r2SCAN run on Sc4PdAgZn2 (R-3m, No. 166) finished: formation energy per atom = -0.49 eV per atom